Simulation summary

We ran a learned potential, harmonic, at constant volume, on a structure that the potential relaxed and DFT didn't on β-Pd2As and found that its harmonic heat capacity at 298 K by a learned potential is 72.0 J/(mol K).
When RbYS2 [R3m, #160] is calculated with a learned potential, harmonic, at constant volume, on a structure that the potential relaxed and DFT didn't, the harmonic heat capacity at 298 K by a learned potential is 93.2 J/(mol K).
When CsTc3Te3 [P63/m] is calculated with a learned potential, harmonic, at constant volume, on a structure that the potential relaxed and DFT didn't, the harmonic heat capacity at 298 K by a learned potential is 166.6 J/(mol K).
We ran a learned potential, harmonic, at constant volume, on a structure that the potential relaxed and DFT didn't on ZrOsH6 [R-3m, #166] (element: H) and found that its harmonic heat capacity at 298 K by a learned potential is 88.8 J/(mol K).
We ran a learned potential, harmonic, at constant volume, on a structure that the potential relaxed and DFT didn't on K2Li3InTe4 [P42/nnm, #134] (element: K) and found that its harmonic heat capacity at 298 K by a learned potential is 234 J/(mol K).
We ran a learned potential, harmonic, at constant volume, on a structure that the potential relaxed and DFT didn't on Na2BeN4 [Aea2] and found that its harmonic heat capacity at 298 K by a learned potential is 121.1 J/(mol K).
When PdPtAuH [I4mm] (element: H) is calculated with a learned potential, harmonic, at constant volume, on a structure that the potential relaxed and DFT didn't, the harmonic heat capacity at 298 K by a learned potential is 85.6 J/(mol K).
We ran a learned potential, harmonic, at constant volume, on a structure that the potential relaxed and DFT didn't on HfH2Br2 [P-4m2, #115] (element: H) and found that its harmonic heat capacity at 298 K by a learned potential is 85.5 J/(mol K).
When BaCdBiH [P3m1, #156] (element: Ba) is calculated with a learned potential, harmonic, at constant volume, on a structure that the potential relaxed and DFT didn't, the harmonic heat capacity at 298 K by a learned potential is 82.4 J/(mol K).
We ran a learned potential, harmonic, at constant volume, on a structure that the potential relaxed and DFT didn't on LaRh2Sb2 [P4/nmm] (element: La) and found that its harmonic heat capacity at 298 K by a learned potential is 119.5 J/(mol K).
We ran a learned potential, harmonic, at constant volume, on a structure that the potential relaxed and DFT didn't on GeIr2OsSe5 [Pca21, #29] (element: Ge) and found that its harmonic heat capacity at 298 K by a learned potential is 207.0 J/(mol K).
When Mg3Ni5Ga2H3 [P4/mmm, #123] (element: H) is calculated with a learned potential, harmonic, at constant volume, on a structure that the potential relaxed and DFT didn't, the harmonic heat capacity at 298 K by a learned potential is 252 J/(mol K).